[r2SCAN+rVV10 and r2SCAN] SbAsP2 (Cm) (remark: signs depend on the cell's orientation): piezoelectric stress coefficient (e31) = 0.23 C/m², piezoelectric stress coefficient (e32) = -0.27 C/m², piezoelectric stress coefficient (e33) = -0.65 C/m², piezoelectric stress coefficient (e35) = 0.18 C/m²